DFT results

an a-Ti0.7Ga0.3O1.85 gate dielectric on Si was studied in r2SCAN with hybrid band edges (remark: a learned potential made the glass; this method failed its lab check), where its valence band offset Ev(semiconductor) − Ev(insulator) equals 3.679 eV.
Within r2SCAN with hybrid band edges, an a-Al0.7B0.3O1.5 gate dielectric on GaN (remark: a learned potential made the glass) is found to have a valence band offset Ev(semiconductor) − Ev(insulator) of 1.656 eV.